Simulation summary

La3O3S (R-3) by r2SCAN → static k value 18.9